* Pt3Ti in I4/mmm: PBEsol+DMFT Sommerfeld constant 5.304 mJ/(mol K²)
* Fe2Sc3Mg(110) surface in P4/mmm, 4.4 Å film: PBEsol+DMFT Sommerfeld constant 20.766 mJ/(mol K²)
* Ba2CoGa in R3m, +1% uniaxial strain along [11-20]: PBEsol+DMFT Sommerfeld constant 11.848 mJ/(mol K²)
* Nb2RuCu in P4/mmm: PBEsol+DMFT Sommerfeld constant 8.528 mJ/(mol K²)
* A15 SnV3: PBEsol+DMFT Sommerfeld constant 20.736 mJ/(mol K²)
* AlNi7 in I4/mmm: PBEsol+DMFT Sommerfeld constant 80.80 mJ/(mol K²)
* Ni2InSb in P-6m2: PBEsol+DMFT Sommerfeld constant 6.468 mJ/(mol K²)
* Ag2CoSc3 in P4/mmm: PBEsol+DMFT Sommerfeld constant 14.976 mJ/(mol K²)
* Ti3Se4 in C2/m, +3.6% shear strain between [010] and [001]: PBEsol+DMFT Sommerfeld constant 24.052 mJ/(mol K²)
* ZnNiCoZr in F-43m: PBEsol+DMFT Sommerfeld constant 11.228 mJ/(mol K²)
* Fe6CAs2 in P-31m, at 10 GPa: PBEsol+DMFT Sommerfeld constant 77.031 mJ/(mol K²)
* NiPdCo in C2/m: PBEsol+DMFT Sommerfeld constant 87.33 mJ/(mol K²)
* Fe4Te3SeS4 in Cm: PBEsol+DMFT Sommerfeld constant 18.77 mJ/(mol K²)
* Ti2FeAuCo2Al2 in P-4m2: PBEsol+DMFT Sommerfeld constant 22.448 mJ/(mol K²)
* AlFe2Ti in P4/mmm, -1.5% biaxial strain in the (100) plane: PBEsol+DMFT Sommerfeld constant 15.860 mJ/(mol K²)
* Rh12PtCo2 in I4/m: PBEsol+DMFT Sommerfeld constant 91.84 mJ/(mol K²)